Computed values

Formula & Symmetry & Theory & Remark & Result \\
\hline
Cs$_3$Sc(AsO$_4$)$_2$ & P-3m1, trigonal & r2SCAN meta-GGA & - & unit-cell volume (14 atoms) 250.7 Å³ \\
Cs3CuCoO5 & P-1 & r2SCAN meta-GGA & - & unit-cell volume 441.6 Å³; number of atoms in the cell 20 \\
hafnium zirconium vanadium nitride Hf$_2$Zr$_3$VN$_6$ & P-62m, hexagonal & r2SCAN meta-GGA & - & unit-cell volume 137.5 Å³; number of atoms in the cell 12 \\
sodium nickel germanide Na$_2$Ni$_3$Ge$_4$ & P-3m1, trigonal & r2SCAN+rVV10 & - & unit-cell volume (9 atoms) 164.2 Å³ \\
Ca2Rh3P & R-3m & r2SCAN meta-GGA & - & unit-cell volume (hexagonal axes, 18 atoms) 300.6 Å³; volume per atom 16.70 Å³ \\
Ca(SeH)I & P6$_3$mc, hexagonal & r2SCAN+rVV10 & - & unit-cell volume (Z = 2) 233.2 Å³ \\
magnesium mercury oxide Mg$_3$HgO$_4$ & P-6m2, hexagonal & SevenNet-l3i5 (machine-learned potential) & - & unit-cell volume 107.9 Å³; number of formula units Z 1 \\
molybdenum gallium germanide MoGaGe & P6$_1$22, hexagonal & r2SCAN meta-GGA & - & unit-cell volume 270.5 Å³; number of formula units Z 6 \\
titanium copper aluminum nitride Ti$_4$CuAlN$_2$ & P-6m2, hexagonal & r2SCAN meta-GGA & - & unit-cell volume 101.7 Å³; number of atoms in the cell 8 \\
nickel indium antimonide Ni$_2$In$_3$Sb & Fmm2, orthorhombic & r2SCAN+rVV10 & - & unit-cell volume 437.9 Å³; number of atoms in the cell 24 \\
silver cadmium oxide Ag$_2$CdO$_4$ & I4$_1$/a, tetragonal & DFT-LDA & - & unit-cell volume (Z = 4) 336.2 Å³; volume per atom 12.01 Å³ \\
barium manganese antimonide BaMnSb$_2$ & P4/nmm, tetragonal & r2SCAN meta-GGA & - & unit-cell volume 248.4 Å³; number of formula units Z 2 \\
intermetallic MgPt$_4$Ni$_2$Pd$_2$ & Imm2, orthorhombic & HSE06 hybrid DFT & doubtful & unit-cell volume (Z = 2) 262.2 Å³ \\
wurtzite InN & P63mc & r2SCAN meta-GGA & - & unit-cell volume (4 atoms) 62.38 Å³; volume per atom 15.60 Å³ \\
ordered Pb$_3$Cd$_{0.5}$Hg$_{0.5}$SeTe$_3$ & Imm2, orthorhombic & PET-OMat-S (machine-learned potential) & - & unit-cell volume (32 atoms) 1114 Å³ \\
Ti2MnRh2PdGa2 & P-4m2 & r2SCAN meta-GGA & - & unit-cell volume (8 atoms) 110.2 Å³; volume per atom 13.77 Å³ \\